monoclinic PbHg4Te3Se2 (space group C2/m) by PBEsol => electronic density of states near the Fermi level (within about 0.2 eV) 0.416 states/eV per atom
La2TiZnAs2O2 (space group P-4m2), +1.5% uniaxial strain along [100] by LAK => electronic density of states near the Fermi level (within about 0.2 eV) 0.458 states/eV per atom
orthorhombic Cr2Mn (space group Cmcm) by r2SCAN => electronic density of states near the Fermi level (within about 0.2 eV) 1.080 states/eV per atom
hexagonal BaSrCo2O6 (space group P-6m2) by AM05 => electronic density of states near the Fermi level (within about 0.2 eV) 0.474 states/eV per atom, electron spin polarization in an energy window around EF -96.06 %, largest single-site spin moment (m_max) 0.791 μB
cubic Y3FeIn (space group Pm-3m) by r2SCAN => electronic density of states near the Fermi level (within about 0.2 eV) 0.798 states/eV per atom, isotropic shear modulus μ (Hill approximation) 28.17 GPa, Hill-averaged Young's modulus 72.01 GPa, c11 95.36 GPa, c12 33.44 GPa, c44 26.45 GPa
tetragonal EuAg2Ga2 (space group I4/mmm) by BEEF-vdW => electronic density of states near the Fermi level (within about 0.2 eV) 1.030 states/eV per atom, electron spin polarization in an energy window around EF 38.66 %, largest single-site spin moment (m_max) 6.619 μB
rhombohedral WAu5 (space group R32) by LAK (remark: doubtful: the cells may be in different spin or electronic states, so their differences needn't come from the stated change) => electronic density of states near the Fermi level (within about 0.2 eV) 0.742 states/eV per atom
Rh5Pd (space group P4/mmm) by PBEsol => electronic density of states near the Fermi level (within about 0.2 eV) 1.439 states/eV per atom, polarization-averaged intraband plasma energy 7.910 eV, ab-plane unscreened plasma frequency 8.164 eV, Drude plasma frequency for light polarized along c 7.377 eV, product of resistivity and electron mean free path, averaged over directions 4.021 10⁻¹⁶ Ω m², in-plane ρλ product 3.740 10⁻¹⁶ Ω m²
(100)-oriented tetragonal YTe2 surface (space group P4/nmm), film thickness 19.7 Å by HSE06 (remark: doubtful) => electronic density of states near the Fermi level (within about 0.2 eV) 0.202 states/eV per atom
ErCoSi2 (space group Cmcm) by HISS => electronic density of states near the Fermi level (within about 0.2 eV) 0.319 states/eV per atom, electron spin polarization in an energy window around EF -3.64 %, largest single-site spin moment (m_max) 3.025 μB
tetragonal Fe3Rh4Ge (space group P4/mmm), 8 GPa by r2SCAN => electronic density of states near the Fermi level (within about 0.2 eV) 0.611 states/eV per atom, electron spin polarization in an energy window around EF -62.79 %, largest single-site spin moment (m_max) 3.418 μB
orthorhombic ZrNiSi2 (space group Cmcm) by PBEsol => electronic density of states near the Fermi level (within about 0.2 eV) 0.216 states/eV per atom
trigonal B3N2As (space group P3m1), 8 GPa by LAK => electronic density of states near the Fermi level (within about 0.2 eV) 0.064 states/eV per atom
cubic FePtRhGe (space group F-43m) by HSE06 => electronic density of states near the Fermi level (within about 0.2 eV) 0.726 states/eV per atom, electron spin polarization in an energy window around EF -43.04 %, largest single-site spin moment (m_max) 3.566 μB
(010)-oriented orthorhombic Sc6Cu5Zn surface (space group Cmmm), film thickness 13.7 Å by r2SCAN => electronic density of states near the Fermi level (within about 0.2 eV) 0.786 states/eV per atom
MoTi3N4 (space group Pmmm) by LDA => electronic density of states near the Fermi level (within about 0.2 eV) 0.514 states/eV per atom